{"compound": "Na2CuAs", "space_group": "Cmcm", "method": "PBEsol, on the structure from HSEsol, of the electrons alone, at long wavelengths", "refractive index calculated with the PBEsol functional": 3.341, "birefringence at the GGA-PBEsol level": 1.168}